Computed values

Crystal	Space group	Theory	Result
RbCoTiSe3	P21/m	r2SCAN meta-GGA	distance between the nearest cobalt and selenium atoms 2.37 Å; distance between the nearest titanium and selenium atoms 2.53 Å; distance between the nearest rubidium and selenium atoms 3.38 Å
tetragonal Sr2InAl	P4/mmm	r2SCAN meta-GGA	distance between the nearest strontium and aluminum atoms 3.44 Å; distance between the nearest strontium and indium atoms 3.50 Å
tetragonal HfPd12Al3	P4/mmm	r2SCAN meta-GGA	distance between the nearest palladium and aluminum atoms 2.70 Å; distance between nearest palladium atoms 2.73 Å; distance between the nearest hafnium and palladium atoms 2.77 Å
monoclinic In3ThI7	Cm	r2SCAN+rVV10	distance between the nearest thorium and iodine atoms 3.05 Å; distance between the nearest indium and iodine atoms 3.25 Å